Computed values

ThCr2Si2-type NdIr2Si2, neutral vacant Ir site, Ir-rich / DFT (r2SCAN) / E_f 2.5 eV
Rb2PbNb2O7 [No. 44] / DFT (r2SCAN) / conduction-band effective mass along c 0.62 mₑ / me* along a 2.5 mₑ
C6O2F4 [No. 14] / r2SCAN+rVV10 / ΔEf -0.8 eV atom⁻¹
Ca2GeN2 [No. 135] / DFT (r2SCAN) / ratio of bulk modulus to shear modulus 1.43 / compressional wave velocity 6.58 km/s / transverse wave speed cT 3.95 km/s / average speed of sound 4.37 km/s / T_Debye 521 K / minimum lattice thermal conductivity 1.3 W/(m·K)